First-principles data

Zn2MnWN4 (I-42m, No. 121) was studied in DFT (r2SCAN), where its Pugh's ratio B/G equals 2.55, its longitudinal speed of sound equals 5.72 km s⁻¹, its shear-wave speed cs equals 2.90 km s⁻¹, its Debye-averaged speed of sound equals 3.26 km s⁻¹, its characteristic Debye temperature Θ equals 419 K and its minimum lattice thermal conductivity equals 1.2 W m⁻¹ K⁻¹.

Within hybrid DFT (HSE06), TiMn2Se6 (P-3m1, No. 164) (pressure: 1 GPa) is found to have a calculated energy gap of 0.00 eV.

Within DFT (PBEsol), Mg2C3 (C2/m) (+3.6% uniaxial strain along [001], other dimensions held) is found to have a min. optical phonon freq. at Γ (imag. as negative) of 228.3 1/cm.

Within DFT (r2SCAN), ScMg4Rh5 (P4/mmm) is found to have a volume of 15.1 Å³/atom.

kurgantaite SrCaB5O9Cl·H2O was studied in DFT (r2SCAN), where its elastic tensor component C44 equals 29.4 GPa, its elastic tensor component C55 equals 63.2 GPa, its elastic tensor component C66 equals 62.4 GPa, its elastic tensor component C14 equals -1.7 GPa, its elastic tensor component C15 equals 4.9 GPa and its elastic tensor component C16 equals -9.7 GPa.

Within DFT (r2SCAN), YMg8Ni4 (I4/mmm, No. 139) is found to have an interband contribution to ε2 at 0.5 eV of 143, an interband contribution to ε2 at 0.75 eV of 59, an interband contribution to ε2 at 1 eV of 29, an interband contribution to ε2 at 1.25 eV of 20, an interband contribution to ε2 at 1.5 eV of 17 and an interband contribution to ε2 at 2 eV of 16.

Ni10Ga6B (P-31m, No. 162) was studied in DFT (r2SCAN), where its volume equals 11.5 Å³/atom.

Within r2SCAN+rVV10, Sr6PN (C2/m, No. 12) is found to have an electric field gradient asymmetry η at the phosphorus nucleus of 0.60 and an electric field gradient asymmetry η at the nitrogen nucleus of 0.61.